First-principles data

Crystal & Symmetry & Theory & Result \\
\hline
Bi3GaO6 & Cmc21 & DFT (r2SCAN) & upper bound on the polarization switching barrier 214 meV/atom; polar well depth ΔE per atom (upper bound) 60.1 meV/atom; upper limit on the intrinsic ferroelectric switching field Esw 747 MV/cm; energy of the nonpolar reference structure relative to the polar phase 171 meV/atom \\
LaScGe2O7 & C2 & DFT (r2SCAN) & upper bound on the polarization switching barrier 410 meV/atom; upper limit on the intrinsic ferroelectric switching field Esw 136 MV/cm; energy of the nonpolar reference structure relative to the polar phase 410 meV/atom \\
gallium monosulfide & R3m, No. 160 & r²SCAN+rVV10 & upper bound on the polarization switching barrier 321 meV/atom; polar well depth ΔE per atom (upper bound) 5.4 meV/atom; energy of the nonpolar reference structure relative to the polar phase 5.4 meV/atom \\
O13Si3SrY4 & P6_3, No. 173 & DFT (r2SCAN) & upper bound on the polarization switching barrier 150 meV/atom; polar well depth ΔE per atom (upper bound) 133 meV/atom; energy of the nonpolar reference structure relative to the polar phase 133 meV/atom \\